DFT results

Calculations on ordered InTe0.5S0.5 (space group Cm, No. 8) with PET-OMAD-S+D3(BJ) (machine-learned potential) yield a unit cell volume of 229.7 Å³ and a number of atoms in the cell of 8.

With DFT-PBEsol, we obtain for Cu4CaCdSi2Te8 (space group Amm2, No. 38) a cell volume (Z = 2) of 898.3 Å³.

Calculations on Sr2IrN2 (space group I4/mmm) with DFT-r2SCAN yield a unit cell volume (Z = 2) of 191.0 Å³.

Calculations on W5Si3-type pentavanadium trisilicide with OFR2 yield a unit cell volume of 407.4 Å³, a number of formula units Z of 4 and a volume per atom of 12.73 Å³.

With DFT-r2SCAN, we obtain for Ba4H4At3I (space group I4mm, No. 107) a volume of the unit cell (Z = 2) of 734.2 Å³.

With DFT-PBE, we obtain for SrPd2Ga2 (space group I4/mmm, No. 139) a cell volume V (Z = 2) of 208.0 Å³.

Calculations on Mg3Pt3Zn2 (space group Immm, No. 71) with SevenNet-0 (machine-learned potential) yield a cell volume (Z = 2) of 249.7 Å³ and a volume per atom of 15.61 Å³.

With DFT-PBEsol, we obtain for CaV2O6 (calcium metavanadate) (space group C2/m, No. 12) a unit-cell volume (18 atoms) of 261.6 Å³ and a volume per atom of 14.53 Å³.

With DFT-r2SCAN, we obtain for hexagonal germanium oxide a unit cell volume of 122.5 Å³ and a number of formula units Z of 3.

Calculations on MnCo (space group Pmma, No. 51) with DFT-r2SCAN yield a conventional cell volume (4 atoms) of 40.24 Å³.

Calculations on LaRhAl4Si2 (space group P4/mmm, No. 123) with DFT-PBE yield a cell volume (8 atoms) of 146.7 Å³ and a volume per atom of 18.34 Å³.

With DFT (LDA), we obtain for InBi3SSeTe4 (space group Cm, No. 8) a unit-cell volume of 594.9 Å³, a number of formula units Z of 2 and a volume per atom of 29.75 Å³.